Simulation summary

Calculations on AlF3(01−12) (rhombohedral trifluoride type) covered by Ir(111) with r²SCAN+rVV10 (remark: this method failed a lab check: a work of adhesion's change between two substrates) yield an ideal work of separation (W_sep) of 0.42 J m-2, an adhesion work (no more than twice the surface energy of the metal) of 0.42 J m-2 and a contact angle (CA) of 149 deg.
Calculations on Zr2N (P42/mnm) with HSE06 hybrid DFT yield a theoretical VBM–CBM gap of 0.0 eV.
With r2SCAN meta-GGA, we obtain for Sc2CSb (R-3m) an Im ε_inter at ħω = 3 eV of 10 and an Im ε_inter at ħω = 5 eV of 9.0.
Calculations on substitutional Si in 2H-Ge (under the most favorable growth conditions for the defect) with r²SCAN with HSE06 band edges yield a formation energy (charge 0, Fermi level at VBM) of 0.05 eV.
With r²SCAN+rVV10, we obtain for orthorhombic LaOS(201) covered by hexagonal WN(10-10) (remark: this method failed a lab check: work of separation) a separation work of 1.22 J m-2.
With r2SCAN meta-GGA, we obtain for TiFeZn (I4mm) a perceptual lightness L* of 76, a redness (a*) of 2, a b* coordinate in CIELAB colour space of -1 and a C* value in CIELAB color space of 2.
Calculations on WP3O9 (Cc) with r²SCAN+U yield an average spin moment per W atom including induced moments of 3 Bohr magnetons.
Calculations on ScCu8 (I4/mmm) with r2SCAN meta-GGA yield a ħω_p of 5.14 eV, a Fermi-surface rms average of v_F of 5.97 ×10⁵ m/s, a resistivity–mean free path product (ρλ) of 11.7 ×10⁻¹⁶ Ω m², a lowest Drude plasma frequency of 4.67 eV, a maximum Drude plasma frequency of 5.98 eV and a ρ × λ (best axis) of 9.09 ×10⁻¹⁶ Ω m².
Calculations on Th6Mg23 (Fm-3m) with r2SCAN meta-GGA yield a shear modulus of 29.2 GPa, a Young's modulus of 72.4 GPa, a transverse contraction ratio of 0.24, a theoretical density of 4.44 g/cm³, a hydrostatic bulk modulus of 46.4 GPa and an A_U of 0.40.
With r²SCAN+D3(BJ)-ATM, we obtain for FrCs3Br4 (Cmmm) a theoretical smallest valence-to-conduction band gap at the same k-point of 4.805 eV.
Calculations on Sc2Ni2BiSb (Pm) with r²SCAN+SOC yield a spin-splitting energy ΔE (VB) of 0.00 meV, a spin-orbit-induced spin splitting in the conduction band of 8 meV and a CB spin-splitting coefficient α of 0.18 eV Å.
With r²SCAN+rVV10, we obtain for WOTe7Br5 (Pcca) a distance to the convex hull of 4 meV/atom, an atomisation energy per atom of 3.05 eV per atom, a theoretical density of 5.63 g/cm³ and a heat of formation with spin-orbit effects included of -0.461 eV per atom.
Calculations on ZnTiNb2O8 (P2) with r2SCAN meta-GGA yield an EFG V_zz (Zn) of 3.92 ×10²¹ V/m², an asymmetry parameter of the electric field gradient at Zn of 0.38, an absolute value of eQV_zz/h at the zinc nucleus of 11.6 MHz, a highest Zn NQR frequency of 3.38 MHz, an EFG V_zz (Ti) of -3.58 ×10²¹ V/m² and an asymmetry parameter of the electric field gradient at Ti of 0.60.
With rVV10, we obtain for HfTi2S6 (P-31m) a wavenumber of the lowest-lying optical phonon at the Brillouin zone centre (negative if imaginary) of 41.81 cm^-1.
Calculations on KSrRhH6 (F-43m) (+2% biaxial strain parallel to (110)) with HSE06+BSE yield a BSE refractive index at 589 nm of 2.119.
Calculations on rhombohedral Sb (R-3m) with SCAN yield a bulk modulus B of 51 GPa. Experimentally, it has a bulk modulus of 42 GPa (trigonal).
Calculations on LaRuIrGe2 (I-4m2) with r2SCAN meta-GGA yield a DOS(E_F) of 0.46 per eV per atom.
Calculations on Ba2Au4AlSn3 (P-4m2) with r2SCAN meta-GGA yield a barium 5p occupation number per atom of 6.0, a band center ε_5p − E_F of occupied Ba states of -13.58 eV, a gold 5d occupation number per atom of 9.7, a band center ε_5d − E_F of occupied Au states of -4.92 eV, an aluminum 3p occupation number per atom of 2.4 and a band center ε_3p − E_F of occupied Al states of -2.90 eV.
Calculations on RbGd2CuS4 (Cmcm) with r2SCAN meta-GGA yield a shear modulus of 32.8 GPa, a Young's modulus of 82.4 GPa, a transverse contraction ratio of 0.25, a theoretical density of 5.13 g/cm³, a hydrostatic bulk modulus of 55.9 GPa and an A_U of 0.28.
Calculations on CoNiRh (I4mm) with r²SCAN+SOC yield an orbital magnetic moment of cobalt with spins along c of 0.083 Bohr magnetons, an orbital magnetic moment of nickel with spins along c of 0.052 Bohr magnetons, a μ_orb of Co (spins ∥ a) of 0.074 Bohr magnetons and a μ_orb of Ni (spins ∥ a) of 0.050 Bohr magnetons.
With r²SCAN shifted to the HSE06 gap, we obtain for Rb2SbOF5 (I4mm) a refractive index perpendicular to the c axis at 589 nm of 1.46 and a refractive index along the c axis at 589 nm of 1.50.
With r2SCAN meta-GGA, we obtain for TiSn2 (Fddd) a ρλ along the worst axis of 34.6 ×10⁻¹⁶ Ω m².
With DFT (PBEsol), we obtain for CaCu2SiS4 (I-42m) (uniaxially strained by -0.8% along [100]) a wavenumber of the lowest-lying optical phonon at the Brillouin zone centre (negative if imaginary) of 57.00 cm^-1, an orientationally averaged electronic relative permittivity ε_r,∞ of 7.053 and a n_∞ (orientational average) of 2.656.
Calculations on Mg2Y on top of 6H-SiC(000-1) with r2SCAN meta-GGA yield a specific interfacial energy of 0.98 J m-2.